r2SCAN+rVV10 run on melt-quenched amorphous As–Sb–Te (32 at.% As, 31 at.% Sb and 37 at.% Te) (remark: a learned potential made the glass) finished: density (d) = 5.665 g/cm^3, Young's modulus E = 23.557 GPa, average CN = 2.751, average bond length = 2.745 Å, formation energy = 0.068 eV atom⁻¹
r²SCAN run on ZrFeP (Pnma) finished: theoretical density = 6.78 g/cm^3, ΔE vs. competing phases = 24 meV atom⁻¹, E_coh per atom = 5.59 eV atom⁻¹, DOS at the Fermi level = 0.41 per eV per atom
r²SCAN run on Ti6GaAl5 (P2/m) finished: theoretical density = 4.25 g/cm^3
GGA-PBEsol run on Fe₂WAl (Fm3̄m, no. 225) finished: theoretical density = 10.95 g/cm^3, ΔE vs. competing phases = -2 meV atom⁻¹, DOS at the Fermi level = 0.46 per eV per atom
r2SCAN+rVV10 run on melt-quenched amorphous titanium silicon oxide (Si/(Ti+Si) = 0.49) (remark: a learned potential made the glass) finished: density (d) = 2.929 g/cm^3, Young's modulus E = 74.8 GPa, mean cation coordination number = 4.47, average bond length = 1.752 Å, formation energy = -3.10 eV atom⁻¹
r²SCAN run on Ti₅Si₄ (Pnma, no. 62) finished: theoretical density = 4.30 g/cm^3, ΔE vs. competing phases = -17 meV atom⁻¹, E_coh per atom = 5.49 eV atom⁻¹, DOS at the Fermi level = 0.52 per eV per atom; vs measured: Ti5Si4 (tetragonal, P41212): density = 4.25 g/cm³
r²SCAN run on ScInSe₂ (R3̄m, no. 166) finished: theoretical density = 5.17 g/cm^3, E_coh per atom = 4.23 eV atom⁻¹
r2SCAN+rVV10 run on melt-quenched amorphous Al₀.₄₅La₀.₃₂Hf₀.₂₃Ox (remark: a learned potential made the glass) finished: mass per unit volume = 5.77 g/cm^3
r2SCAN+rVV10 run on melt-quenched amorphous Si₀.₆P₀.₂₆La₀.₁₄Ox (remark: a learned potential made the glass) finished: density (d) = 2.870 g/cm^3, Young's modulus E = 55.726 GPa, mean cation coordination number = 4.352, average bond length = 1.773 Å, formation energy = -2.902 eV atom⁻¹
r2SCAN+rVV10 run on NbIn₄S₂ (P3̄m1, no. 164) finished: theoretical density = 6.34 g/cm^3, ΔE vs. competing phases = 44 meV atom⁻¹, E_coh per atom = 3.92 eV atom⁻¹, DOS at the Fermi level = 0.48 per eV per atom
r2SCAN+rVV10 run on amorphous Ge33Se57Te10 (remark: a learned potential made the glass) finished: density (d) = 4.383 g/cm^3, Young's modulus E = 17.715 GPa, average CN = 2.650, average bond length = 2.420 Å, formation energy = -0.161 eV atom⁻¹
r2SCAN+rVV10 run on melt-quenched amorphous HfLaSiOx (Hf:La:Si = 81:13:6) (remark: a learned potential made the glass) finished: density (d) = 8.442 g/cm^3, Young's modulus E = 122.634 GPa, mean cation coordination number = 6.227, average bond length = 2.141 Å, formation energy = -3.691 eV atom⁻¹
r²SCAN run on La2Pt4CuGe3 (P-4m2) finished: theoretical density = 11.6 g/cm^3
r²SCAN run on Ti6FeCo (Amm2) finished: theoretical density = 5.37 g/cm^3
HSE06+D3 run on Al₂TeSe₄ (C2/m, no. 12) finished: theoretical density = 4.351 g/cm^3, average nearest-neighbour interatomic distance = 2.430 Å, a-axis length = 13.11 Å, cell length b = 3.862 Å, cell parameter along the c axis = 9.421 Å, lattice parameter β (conventional cell) = 127.2 degrees
r2SCAN+U run on FePtO₄ (I4₁md, no. 109) finished: theoretical density = 8.14 g/cm^3